r2SCAN+U gives cubic double perovskite ReCrSr2O6 a d_NN(Re–O) of 1.95 Å, a d_NN(Cr–O) of 1.96 Å and a d_NN(Sr–O) of 2.76 Å.

r2SCAN+rVV10 predicts that α-Bi4Rh has a d_NN(Rh–Bi) of 2.84 Å.

r2SCAN+rVV10 predicts that Ba6RhF in C2/m has a d_NN(Ba–F) of 2.88 Å and a d_NN(Ba–Rh) of 3.01 Å.

r2SCAN+rVV10 predicts that C10H10Br2HgN6O2 in P-1 has a d_NN(N–H) of 1.01 Å, a d_NN(C–H) of 1.08 Å, a d_NN(C–O) of 1.24 Å, a d_NN(C–N) of 1.33 Å and a d_NN(Hg–Br) of 2.56 Å.

r2SCAN predicts that KBaSiO4H in P21 has a d_NN(H–O) of 1.00 Å, a d_NN(Si–O) of 1.62 Å, a d_NN(K–O) of 2.63 Å and a d_NN(Ba–O) of 2.64 Å.

r2SCAN predicts that HfCa4N4 in P-1 has a d_NN(Hf–N) of 2.05 Å and a d_NN(Ca–N) of 2.37 Å.

r2SCAN gives In4TiMg2 in I4/mmm a d_NN(Mg–In) of 3.00 Å and a d_NN(Ti–In) of 3.00 Å.